Calculated properties

Q: What does r²SCAN give for CaZn5Al2 (Immm, no. 71)?
A: The small-sphere absorption in water over the 400–700 nm range is 11 μm²/μm³ and the small-sphere absorption in water over the 700–1350 nm range is 4.4 μm²/μm³.

Task: estimate the r²SCAN result for Hf2OsH2 (I4/mmm, no. 139).
Answer: small-sphere absorption in water over the 400–700 nm range 8.5 μm²/μm³ and small-sphere absorption in water over the 700–1350 nm range 5.1 μm²/μm³

Q: What does r²SCAN give for V4Fe3Ru (P4/mmm)?
A: The small-sphere absorption in water over the 400–700 nm range is 9.4 μm²/μm³ and the small-sphere absorption in water over the 700–1350 nm range is 5.0 μm²/μm³.

Task: estimate the r²SCAN result for PdPt3Ag2 (P-3m1, no. 164).
Answer: small-sphere absorption in water over the 400–700 nm range 18 μm²/μm³ and small-sphere absorption in water over the 700–1350 nm range 3.2 μm²/μm³

Task: estimate the r²SCAN result for ScPd2Sn2 (Pmmn, no. 59).
Answer: small-sphere absorption in water over the 400–700 nm range 16 μm²/μm³ and small-sphere absorption in water over the 700–1350 nm range 5.5 μm²/μm³

Q: What does r²SCAN give for Ni2CuAl (Fm-3m, no. 225)?
A: The small-sphere absorption in water over the 400–700 nm range is 26 μm²/μm³ and the small-sphere absorption in water over the 700–1350 nm range is 6.1 μm²/μm³.

Q: What does r²SCAN give for TcPt3 (I4/mmm)?
A: The small-sphere absorption in water over the 400–700 nm range is 7.7 μm²/μm³ and the small-sphere absorption in water over the 700–1350 nm range is 1.7 μm²/μm³.

Task: estimate the r²SCAN result for CaMg4Zn2 (Cmmm).
Answer: small-sphere absorption in water over the 400–700 nm range 13 μm²/μm³ and small-sphere absorption in water over the 700–1350 nm range 2.5 μm²/μm³